We ran r2SCAN+rVV10 on Cs3PaS8 (I-42m, No. 121) and found that its E_form is -1.24 eV/atom.
We ran r2SCAN meta-GGA on PbAs2O4 (P2_1/c, No. 14) (at T = 600 K) and found that its median free path of the heat carriers is 6.2 nm, its median v_g of heat-carrying phonons is 1.4 km/s and its median τ_ph (heat carriers) is 4.9 ps.
We ran HSE06 hybrid DFT on V4NiPd (Cmmm, No. 65) ((001) biaxial strain, ε = -1.5%) and found that its softest optical mode frequency at q = 0 (negative if unstable) is 98.73 cm⁻¹.
When CoCO3F (P2/m, No. 10) is calculated with r2SCAN+U+rVV10, the E_form is -1.43 eV/atom.
We ran r2SCAN+U on AcFeO3 (Imma, No. 74) and found that its Fe-site V_zz is 0.36 ×10²¹ V/m², its (V_xx − V_yy)/V_zz at the Fe site is 0.97, its Ac-site V_zz is -11.3 ×10²¹ V/m² and its (V_xx − V_yy)/V_zz at the Ac site is 0.84.
We ran r2SCAN meta-GGA on pyrochlore Y2Ti2O7 (Fd-3m) and found that its static k value is 218.0.
We ran HSE06 hybrid DFT on Ba6InBiSb (P-6, No. 174) and found that its calculated band-gap energy is 0.00 eV.
When C12H12Na2O14Rb2 (P-1, No. 2) is calculated with r2SCAN+rVV10, the E_form is -1.01 eV/atom.